DFT results

1. rock-salt barium sulphide (space group Fm-3m): r2SCAN calculated minimum direct band gap 2.70 eV [experiment: smallest direct gap = 3.94 eV (NaCl type, single crystal, 2 K, direct gap at X point)]
2. β-lithium antimonide: PBEsol minimum optical phonon frequency ω_min at the Γ point (imaginary modes negative) 178.4 cm⁻¹, mean high-frequency relative permittivity 10.00, zero-frequency electronic refractive index (directional average) 3.163, refractive index difference ne − no 0.000
3. antifluorite sodium selenide, under biaxial strain of -0.5% in the (111) plane: PBE+D3(BJ) calculated minimum vertical band gap 2.207 eV
4. Th2O2NH (space group P-4m2): r2SCAN crystal density 9.64 g/cm3, ΔE vs. competing phases 10 meV per atom, atomization energy per atom 6.93 eV atom⁻¹
5. GaTa4Te4Se4 (space group F-43m): PBE crystal density 8.05 g/cm3, atomization energy per atom 4.84 eV atom⁻¹, Fermi-level density of states 0.87 per eV per atom
6. Th3C2As (space group P-3m1), wavelength: 633, thickness: 10: PBEsol colour coordinate b* 5, chroma C* 5, flat-surface solar absorptance 55 %, visible light transmittance of a film 10 nm thick 36 %, spectral width of the hyperbolic region 0.22 eV, difference in %R between polarizations (λ = 633 nm) 3 points
7. 1T-platinum diselenide (space group P-3m1), ultrathin sheet, N = 4 layers: rev-vdW-DF2 cleaving energy 0.5 J/m²
8. Tl2Sn2Te3 (space group R-3m): optB86b-vdW volume per atom 34 Å³ per atom